Simulation summary

Compound & Symmetry & Case & Method & Result \\
\hline
ordered EuRhAl$_4$Si$_{0.5}$Ge$_{1.5}$ & I4mm & - & DFT-PBEsol & magnetization M 0.85 μB per atom \\
PbTaSe2 & P-6m2 & - & DFT-r2SCAN & wavelength of the reflectance dip 530 nm; R at the reflectance dip 36 % \\
ordered Hf$_2$CrZn$_{0.5}$Cd$_{0.5}$ & Pmmm & 1/1 superlattice & DFT-PBEsol & Θ$_D$ (elastic) 263.2 K \\
cubic CsH (100) covered by orthorhombic SrIn$_2$O$_4$ (001) & - & - & r²SCAN+rVV10 & W$_{sep}$ 0.87 J/m2; minimum interfacial distance 1.97 Å; interfacial dipole 2.28 eV \\
Zn3Ga3Si2TaO14 & P321 & on the lattice of Zn3Al3Si2TaO14 & DFT-HSE06 & ⟨d$_{NN}$⟩ 1.769 Å; average nearest-neighbor distance at the 4-coordinate Ga site 1.845 Å \\
TiTaCN & Pmn2$_1$ & - & rev-vdW-DF2 & mean density of states in a window of roughly ±0.2 eV centred on E$_F$ 0.284 states/eV per atom \\
InTiHf$_2$C & P2/m & substitutional Na on the Hf site ($\mathrm{Na_{Hf}}$), 1 out of 12 & PET-OMat-S (machine-learned potential) & substitution energy 2.20 eV \\
Sc3Au2Ga3 & P-62m & - & DFT-r2SCAN & ρ × λ (worst axis) 24.2 ×10⁻¹⁶ Ω m² \\
cubic Rb$_2$PbCl$_6$ (111) covered by trigonal CaMg$_2$As$_2$ (0001) & - & - & r²SCAN+rVV10 with HSE06 band edges & valence band lineup (CaMg$_2$As$_2$ measured from Rb$_2$PbCl$_6$) 1.52 eV; conduction band lineup (CaMg$_2$As$_2$ measured from Rb$_2$PbCl$_6$) 1.08 eV \\
ScPo (11-20) surface & P6$_3$/mmc & - & DFT-PBEsol & vacuum work function 3.36 eV \\
AuSbF$_6$ & P-1 & - & DFT-r2SCAN & electron band mass 0.82 m_0 \\
KBiS2 & R-3m & - & HSE06 + spin-orbit coupling & intrinsic Seebeck coefficient at 900 K with DOS scattering -804 μV K⁻¹ \\
Sn$_2$OBr$_2$·H$_2$O & P4$_2$ & - & r²SCAN+rVV10 & formation energy -1.01 eV/atom \\
Rb2Pd3US6 & Fmmm & - & DFT-r2SCAN & bulk modulus B$_0$ 30 GPa \\
PtMgLa$_3$ & C2/m & - & DFT-r2SCAN & interband ε$_2$ at 0.5 eV 72; interband ε$_2$ at 0.75 eV 51; interband ε$_2$ at 1 eV 43; interband ε$_2$ at 1.25 eV 35; interband ε$_2$ at 1.5 eV 28; interband ε$_2$ at 2 eV 16 \\
GaTi$_4$AsN$_2$ & P-6m2 & - & DFT-r2SCAN & interband ε$_2$ at 0.5 eV 74; interband ε$_2$ at 0.75 eV 50; interband ε$_2$ at 1 eV 36; interband ε$_2$ at 1.25 eV 28; interband ε$_2$ at 1.5 eV 25; interband ε$_2$ at 2 eV 24 \\